First-principles data

Crystal; Symmetry; Method; Remark; Formation enthalpy [eV atom⁻¹]; experiment
inverse spinel NiFe2O4; Imma; r2SCAN+U; -; -1.6; NiFe2O4 (Fd-3m): formation enthalpy -1084 kJ/mol (298 K)
Zr2NH2; P-3m1; DFT (r2SCAN); -; -1.2; -
BaMgB2O5; C2; DFT (r2SCAN); -; -2.9; -
PbZrO3; Ima2; DFT (PBEsol); -; -2.5; -
orthorhombic NdMnO3; -; DFT (r2SCAN); -; -3.0; -
HfTaNb2N4; P4mm; DFT (r2SCAN); -; -1.3; -
A7 P; R-3m; r2SCAN+rVV10; -; 0.1; P (phase not stated): formation enthalpy -4.2 kcal/mol (relative to solid P4)
CaThN2; I41/amd; DFT (r2SCAN); -; -1.6; -
TiTaAl2; Pmmm; PET-OMat-S (machine-learned potential); -; -0.3; -
Au2AgSn; P-6m2; MS2; doubtful: it includes the strain energy of another functional's geometry; 0.0; -
Cs2BeCrCl6; P-1; r2SCAN+rVV10; -; -2.0; -
LiGaSi2N4; Pc; hybrid DFT (HSE06); -; -1.1; -